First-principles data

[r2SCAN] amorphous Co-B-Fe (30 at.% B and 5 at.% Fe, balance Co) (remark: a learned potential made the glass; this method failed its lab check): phonon thermal conductivity at 300 K = 0.94 W/(m·K)